DFT results

a film of cubic RbBr(110) on monoclinic TaON(100) was studied in r2SCAN+rVV10, where its ideal work of separation equals 0.530 J/m^2, its shortest distance across the interface equals 2.83 Å and its dipole potential step across the interface equals -1.48 eV.
AlNiPd4 in Cmmm was studied in r2SCAN, where its plasma frequency equals 3.42 eV, its root mean square (RMS) electron velocity on the Fermi surface equals 3.52 ×10⁵ m/s, its ρλ equals 18.7 ×10⁻¹⁶ Ω m², its lowest plasma frequency ωp equals 2.89 eV, its maximum Drude plasma frequency equals 3.83 eV and its figure of merit ρλ along the optimal transport axis equals 14.4 ×10⁻¹⁶ Ω m².
Within OFR2, Al11LaPd in P-1 is found to have a N(E) within ~0.4 eV of EF of 0.429 states/eV per atom.
Within r2SCAN, La8CuAl2 in C2/m is found to have a ⟨q_Bader⟩(La) of 0.62 e, a ⟨q_Bader⟩(Cu) of -1.65 e and a ⟨q_Bader⟩(Al) of -1.64 e.
Se2Zr3 in I4/mmm was studied in HSE06, where its N(E) within ~0.2 eV of EF equals 0.267 states/eV per atom.
Within r2SCAN, Ag3Sn6Sr2 in P-62m is found to have an Ag 4d electron count per atom (filled states) of 9.8, a DOS-weighted average of E − EF over occupied Ag 4d states of -5.57 eV, a Sn 5s electron count per atom (filled states) of 1.6, a DOS-weighted average of E − EF over occupied Sn 5s states of -7.32 eV, a Sn 5p electron count per atom (filled states) of 2.9 and a DOS-weighted average of E − EF over occupied Sn 5p states of -2.96 eV.
Fe4O9Ti2 in P-3 was studied in r2SCAN, where its ΔHf equals -2.25 eV/atom.
Within PET-OMat-S (machine-learned potential), CsF6LiZn in P312 is found to have a lowest ω_opt(Γ) (< 0 if imaginary) of 48.13 cm⁻¹.
AuO6P2 in C2/c was studied in r2SCAN shifted to the HSE06 gap, where its 589 nm refractive index for polarization 29° off the c-axis equals 1.62, its b-axis refractive index at 589 nm equals 1.77 and its principal refractive index at 589 nm (35° from a) equals 1.82.
Within r2SCAN, FeIn5Mn4 in P4/mmm is found to have a N(E) within ~0.2 eV of EF of 0.558 states/eV per atom, a spin polarisation in the vicinity of the Fermi level of -51.72 % and a largest on-site spin moment of 3.505 μ_B.
Within r2SCAN, CeGe2Pd2 in I4/mmm is found to have a distance between nearest germanium atoms of 2.47 Å, a distance between the nearest palladium and germanium atoms of 2.52 Å and a distance between the nearest cerium and germanium atoms of 3.31 Å.
Within r2SCAN, Sc2Zn in Pnma is found to have a distance between the nearest scandium and zinc atoms of 2.76 Å.
PtPdS4 in P21/c was studied in r2SCAN, where its calculated lowest direct band-gap energy E_dir equals 1.249 eV.
InMgS4Sc in Imma was studied in r2SCAN with spin–orbit coupling, where its split-off energy Δso equals 0.088 eV, its magnitude of the valence-band spin splitting equals 0.00 meV, its spin-splitting coefficient αVB equals 0.00 eV Å, its SOC-induced conduction-band spin splitting equals 0.00 meV and its k-linear conduction-band spin-splitting coefficient equals 0.00 eV Å.
Within r2SCAN, F2MnSeTl in P4/mmm is found to have a dip position in the reflection spectrum of 680 nm and a reflectance at the dip of 27 %.
C3H9Br2N in P2_1/c was studied in r2SCAN+rVV10, where its ⟨q_Bader⟩(C) equals 0.17 e, its ⟨q_Bader⟩(H) equals 0.17 e, its ⟨q_Bader⟩(N) equals -1.12 e and its ⟨q_Bader⟩(Br) equals -0.45 e.